DFT results

[DFT (PBEsol)] orthorhombic NbW₂ in #69: unit cell volume (12 atoms) = 194.3 Å³, volume per atom = 16.19 Å³
[TM] cubic Ta₄CO₃ in #221: unit cell volume = 88.86 Å³, number of formula units Z = 1
[r2SCAN meta-GGA] tetragonal ZrTiVMn₃ in #99: unit cell volume (Z = 1) = 95.16 Å³, volume per atom = 15.86 Å³
[PBE+D3(BJ)] orthorhombic Ta₂NbMoSe₈ in #44: unit cell volume = 501.7 Å³, number of atoms in the cell = 24, volume per atom = 20.91 Å³
[DFT (PBEsol)] LaRuRhPt3 in Imma: unit cell volume (Z = 4) = 425.5 Å³
[DFT (PBE)] Rh: unit cell volume = 56.57 Å³, number of atoms in the cell = 4
[r2SCAN+D3(BJ)] monoclinic LaY₅Cl₆ in #8: unit cell volume (Z = 2) = 687.8 Å³
[DFT (PBEsol)] rhombohedral Ga₂PAs in #160: unit cell volume (hexagonal axes) = 512.4 Å³, number of atoms in the cell = 24
[r2SCAN+rVV10] monoclinic Na₃TbBi₂Se₆ in #12: unit cell volume = 624.7 Å³, number of atoms in the cell = 24, volume per atom = 26.03 Å³
[r2SCAN meta-GGA] tetragonal CaGeP in #129: unit cell volume = 136.9 Å³, number of formula units Z = 2
[DFT-LDA] tetragonal Pd₂CuIn in #123: unit cell volume (Z = 1) = 57.92 Å³
[BEEF-vdW] TaNbPt2 in C2/m: unit cell volume (16 atoms) = 265.7 Å³
[r2SCAN meta-GGA] tetragonal CuZrP₂ in #129: unit cell volume (Z = 2) = 120.6 Å³
[DFT (PBE)] trigonal TiMoC in #156: unit cell volume = 37.92 Å³, number of formula units Z = 1, volume per atom = 12.64 Å³
[r2SCAN meta-GGA] tetragonal MoZnSb in #107: unit cell volume (6 atoms) = 102.4 Å³, volume per atom = 17.06 Å³
[r2SCAN meta-GGA] orthorhombic Rb₂ZnTiO₄ in #36: unit cell volume = 580.2 Å³, number of atoms in the cell = 32
[Stillinger-Weber (force field)] monoclinic Cd₄Hg₄S₇Se in #6: unit cell volume = 405.4 Å³, number of formula units Z = 1
[MACE-MPA-0+D3(BJ) (machine-learned potential)] monoclinic LuHOSe in #11: unit cell volume = 122.7 Å³, number of atoms in the cell = 8
[HSE06+D3] monoclinic PtSb₂S₄ in #11: unit cell volume = 298.3 Å³, number of formula units Z = 2
[r2SCAN meta-GGA] VNi2Pt7 in Pm: unit cell volume = 143.7 Å³, number of formula units Z = 1
[PET-OMAD-S (machine-learned potential)] AgTaSe3 in Cmcm: unit cell volume = 411.2 Å³, number of formula units Z = 4
[PET-OMAD-S (machine-learned potential)] HfZrAu4 in C2/m: unit cell volume = 216.8 Å³, number of formula units Z = 2
[GAM] ThCuPO in P4/nmm: unit cell volume (8 atoms) = 125.1 Å³, volume per atom = 15.64 Å³
[r2SCAN+rVV10] HSO3F in P212121: unit cell volume = 283.9 Å³, number of atoms in the cell = 24
[HSE06 hybrid DFT] Zr12Cu3Ni in I4/mmm: unit cell volume (Z = 2) = 645.1 Å³
[r2SCAN+rVV10] tetragonal La₄PoO₄Se in #123: unit cell volume (10 atoms) = 216.1 Å³
[DFT (PBE)] tetragonal Zr₃Bi in #82: unit cell volume (Z = 8) = 776.3 Å³, volume per atom = 24.26 Å³
[DFT (PBEsol)] ZrNi4Rh in F-43m: unit cell volume = 296.6 Å³, number of atoms in the cell = 24
[MACE-MPA-0 (machine-learned potential)] Mn3B in Cmcm: unit cell volume (Z = 4) = 152.3 Å³, volume per atom = 9.518 Å³
[r2SCAN meta-GGA] monoclinic CdI₃ in #5: unit cell volume (16 atoms) = 727.3 Å³, volume per atom = 45.46 Å³
[r2SCAN meta-GGA] monoclinic Hf₂TiGeO₈ in #8: unit cell volume (24 atoms) = 310.4 Å³
[r2SCAN meta-GGA] tetragonal Rh₂PdZn₃ in #123: unit cell volume (Z = 1) = 80.87 Å³